According to r²SCAN+rVV10, CaCuIn2 (I4/mcm) has a unit-cell volume of 360.2 Å³ and a number of formula units Z of 4.
According to r²SCAN+rVV10, C₁₀H₁₄NO₅P (P2₁, #4) has a unit-cell volume (62 atoms) of 562.3 Å³.
At the r2SCAN meta-GGA level, CoPd₃Al₆ (P3m1, #156) shows a unit-cell volume (Z = 1) of 152.5 Å³ and a volume per atom of 15.25 Å³.
According to r2SCAN meta-GGA, Ta₅Zn (P6̄2m, #189) has a unit-cell volume (Z = 1) of 106.5 Å³.
According to BEEF-vdW, Sc₄Pd₃Zn (P4/mmm, #123) has a unit-cell volume of 148.1 Å³, a number of atoms in the cell of 8 and a volume per atom of 18.52 Å³.
At the HSEsol level, TiSi₂O₆ (C2/c, #15) shows a unit-cell volume of 411.1 Å³ and a number of formula units Z of 4.
According to r2SCAN meta-GGA, Mn₂GeSi (P2₁, #4) has a unit-cell volume of 101.0 Å³ and a number of formula units Z of 2.
At the r2SCAN meta-GGA level, Co₂Ga₃ (P3̄m1, #164) shows a unit-cell volume of 66.81 Å³, a number of atoms in the cell of 5 and a volume per atom of 13.36 Å³.
According to r²SCAN+rVV10, cesium bismuth bromide (P3̄m1, #164) has a unit-cell volume of 529.1 Å³ and a number of formula units Z of 1.
According to AM05, HfPt2Ag (I4/mmm) has a unit-cell volume of 128.8 Å³ and a number of atoms in the cell of 8.
According to r²SCAN+rVV10, Ca₃Tl₃SeS₂Cl₃ (Cm, #8) has a unit-cell volume (24 atoms) of 673.4 Å³.
At the PET-OMat-S (machine-learned potential) level, NpSn₃ (P4/mmm, #123) shows a unit-cell volume (4 atoms) of 101.4 Å³.
According to DFT-LDA, Ca₅Ag (P4/mmm, #123) has a unit-cell volume (6 atoms) of 202.4 Å³.
At the PET-OMat-S (machine-learned potential) level, Mn₂Au₅ (C2/m, #12) shows a unit-cell volume of 238.5 Å³ and a number of atoms in the cell of 14.
At the SevenNet-0 (machine-learned potential) level, Sn₃SbO₄F₃ (R3, #146) shows a unit-cell volume (hexagonal axes) of 635.8 Å³ and a number of atoms in the cell of 33.
At the r2SCAN meta-GGA level, FeCo₃Cu₂ (P2/m, #10) shows a unit-cell volume (Z = 1) of 67.76 Å³ and a volume per atom of 11.29 Å³.
According to BLYP, Ba2Zn2BiSbF2 (P4mm) has a unit-cell volume (8 atoms) of 215.5 Å³.
According to DFT (PBE), Sc3Pt5 (P63/mmc) has a unit-cell volume of 273.6 Å³ and a number of atoms in the cell of 16.
According to DFT (PBEsol), chromium gallium carbide (R3̄m, #166) has a unit-cell volume (hexagonal axes) of 131.5 Å³ and a number of formula units Z of 3.
According to r²SCAN+rVV10, CoRh₂Se₄ (Cm, #8) has a unit-cell volume of 251.0 Å³, a number of formula units Z of 2 and a volume per atom of 17.93 Å³.
At the SevenNet-l3i5 (machine-learned potential) level, Ga₃N₂As (R3, #146) shows a unit-cell volume (hexagonal axes, Z = 6) of 548.7 Å³ and a volume per atom of 15.24 Å³.
At the r2SCAN meta-GGA level, ScTiMo₂C₄ (Pnnm, #58) shows a unit-cell volume (Z = 2) of 168.8 Å³.
At the r2SCAN meta-GGA level, CaLaAl₂Si₂ (C2/m, #12) shows a unit-cell volume of 273.4 Å³, a number of formula units Z of 2 and a volume per atom of 22.78 Å³.
At the PET-OMat-S (machine-learned potential) level, CoAg₃Cu₂Sn₆ (P3̄m1, #164) shows a unit-cell volume (12 atoms) of 254.4 Å³.
At the HSE06 hybrid DFT level, KAuH₃ (I4/mmm, #139) shows a unit-cell volume of 304.4 Å³ and a number of atoms in the cell of 20.
According to r²SCAN+rVV10, Ga₂GeTe₄ (P3̄m1, #164) has a unit-cell volume (Z = 1) of 216.1 Å³ and a volume per atom of 30.87 Å³.
According to DFT (PBEsol), LiPt₂In (P4/mmm, #123) has a unit-cell volume of 61.00 Å³ and a number of atoms in the cell of 4.
At the r2SCAN meta-GGA level, KAu₄Sn₂ (I4̄c2, #120) shows a unit-cell volume (28 atoms) of 661.9 Å³.
At the r2SCAN meta-GGA level, CaAg₆Ga₆ (Immm, #71) shows a unit-cell volume of 463.3 Å³ and a number of atoms in the cell of 26.
According to HSE06 hybrid DFT, ordered TiIn₀.₅Al₀.₅ (P4/mmm, #123) has a unit-cell volume (4 atoms) of 69.64 Å³ and a volume per atom of 17.41 Å³.
At the r2SCAN meta-GGA level, Y₂Co₃NiSi₄ (P4̄m2, #115) shows a unit-cell volume (Z = 1) of 145.8 Å³.
According to DFT (PBEsol), TaW₇ (P4/mmm, #123) has a unit-cell volume of 127.3 Å³, a number of atoms in the cell of 8 and a volume per atom of 15.91 Å³.